Calculated properties

When AgH4MoNO4 (No. 82) is calculated with r2SCAN+D3(BJ), the unit cell volume (Z = 2) is 276.7 Å³.

We ran SCAN on Hf2Ta2Al3 (No. 191) and found that its unit cell volume is 121.2 Å³ and its number of formula units Z is 1.